Simulation summary

Compound & Space group & Method & Elastic constant C44 [GPa] & Poisson's ratio (Hill average) & Longitudinal speed of sound in a polycrystal [km/s] & Transverse speed of sound in a polycrystal [km/s] & Elastic Debye temperature [K] \\
\hline
trigonal ZnCd₇S₆Se₂ & P3m1 & Stillinger-Weber (force field) & 36.19 & 0.238 & 4.776 & 2.800 & 316.5 \\